Computed values

Zn5MgTe2Se4 (Cm, #8) was studied in LDA, where its hole eff. mass (directional harmonic avg.) equals 0.276 m_e.
Cd4Si3GeP4As4 (P1, #1) was studied in r2SCAN, where its hole eff. mass (directional harmonic avg.) equals 0.203 m_e and its alloy formation enthalpy from the Cc parent compounds CdSiPAs and CdGePAs equals 0.714 meV per atom.
WCaSe2O2 (I41, #80) was studied in r2SCAN, where its hole eff. mass (directional harmonic avg.) equals 1.214 m_e and its highest Γ-point phonon frequency of the simulation cell equals 865.0 cm^-1.
Nb2O5 (C2/m, #12) ([100], [010] shear strain component = +3.38%) was studied in PBEsol, where its hole eff. mass (directional harmonic avg.) equals 1.170 m_e, its strain energy Es equals 2.220 meV per atom and its shear stress equals 1.198 GPa.
Within r2SCAN, C6H10O6 (C2, #5) (remark: doubtful) is found to have a hole eff. mass (directional harmonic avg.) of 3.700 m_e.
Within SG4, AlTlSrSe4 (P4/nbm, #125) (remark: doubtful: the gap is so narrow that the bands may be inverted) is found to have a hole eff. mass (directional harmonic avg.) of 0.982 m_e.
Cd2PdRb2Cl8 (C2/m, #12) was studied in r²SCAN+D3(BJ)-ATM (remark: doubtful), where its hole eff. mass (directional harmonic avg.) equals 3.674 m_e.
Hf2Ca2S3O3 (Fmm2, #42) (fixed Ca2Ti2S3O3 cell) was studied in r2SCAN (remark: doubtful), where its hole eff. mass (directional harmonic avg.) equals 2.532 m_e.
AuBa2P (Fm-3m, #225) was studied in rSCAN, where its hole eff. mass (directional harmonic avg.) equals 0.263 m_e.
A sheet of GaYI4 (C2/m, #12) (2L) was studied in TASK, where its hole eff. mass (directional harmonic avg.) equals 0.567 m_e.
FrRbAg2Te2 (P-3m1) was studied in PBEsol, where its hole eff. mass (directional harmonic avg.) equals 0.104 m_e, its Voigt–Reuss–Hill shear modulus equals 15.09 GPa, its polycrystalline Young's modulus (Hill) equals 38.16 GPa, its C11 equals 67.37 GPa and its C12 equals 30.88 GPa.
Zn2MgSSe2 (Immm, #71) was studied in HSE06 (remark: doubtful), where its hole eff. mass (directional harmonic avg.) equals 0.434 m_e.